Calculated properties

When B2 TlCa is calculated with RPBE, the cell volume (2 atoms) is 62.14 Å³.
When AlCo2Fe2 (R-3m) is calculated with r2SCAN+rVV10, the unit cell volume (hexagonal axes) is 172.8 Å³, the number of atoms in the cell is 15 and the volume per atom is 11.52 Å³.
When AlPOSe3 (P1) is calculated with mBEEF, the cell volume V is 150.6 Å³ and the number of formula units Z is 1.
When SnY6GeC2 (Fm-3m) is calculated with DFT (r2SCAN), the volume of the conventional unit cell is 912.7 Å³ and the number of formula units Z is 4.
When Zr4CSb2As (P-3m1) is calculated with DFT (r2SCAN), the volume of the unit cell (8 atoms) is 161.5 Å³ and the volume per atom is 20.19 Å³.
We ran r2SCAN+rVV10 on Sc18GeTe28 (R3) and found that its volume of the unit cell (hexagonal axes) is 4244 Å³, its number of formula units Z is 3 and its volume per atom is 30.10 Å³.
When BiInO4 (Cmcm) is calculated with DFT (r2SCAN), the unit cell volume (24 atoms) is 365.8 Å³.
We ran DFT (r2SCAN) on MnHgBeSe3 (Imm2) (remark: not the ground state) and found that its conventional cell volume (12 atoms) is 283.9 Å³ and its volume per atom is 23.66 Å³.